DFT results

1. MoO12P3TiZn in R3c: r2SCAN+U shifted to the HSE06 gap theoretical maximum power conversion efficiency of a 0.5 μm thick solar cell from direct absorption 17.0 %